First-principles data

[PBEsol + SOC] CaPt3P [P4/nmm]: Δ_SC = 0.70 meV, relative variation of the superconducting energy gap Δ = 72 %, superconducting London penetration depth = 77 nm, coherence length = 68 nm, phonon-enhanced Sommerfeld coefficient = 9.7 mJ/(K² mol of formula units), Fermi-level density of states g(E_F) summed over spin = 0.45 per eV per atom